[r2SCAN+rVV10, averaged at 300 K] KCdPS₄ [I4̄]: average effective mass of holes = 0.94 m_0